When Ag₃Li₁₃ in #38 is calculated with DFT-r2SCAN, the atomic volume is 17.8 Å3/atom.
When beta-Er₂Si₂O₇ is calculated with DFT-r2SCAN (remark: 4f levels left out), the energy above the ground-state hull is 0.0 meV atom⁻¹ and the ρ is 5.97 g/cc. As measured, it has a density of 5.78 g/cm³ (type C (monoclinic), powder, 293 K, pycnometer).
We ran WC on CoSi in Immm and found that its calculated energy gap is 0.00 eV.
We ran DFT-r2SCAN on ZrLi₂N₂ in #164 and found that its principal component of the electric field gradient at the lithium site is 0.009 ×10²¹ V/m², its Li-site field-gradient asymmetry parameter is 0.00, its magnitude of the Li quadrupole coupling constant is 0.0085 MHz, its Li NQR frequency ν_NQR (highest line) is 0.0042 MHz, its principal component of the electric field gradient at the zirconium site is 2.42 ×10²¹ V/m² and its Zr-site field-gradient asymmetry parameter is 0.00.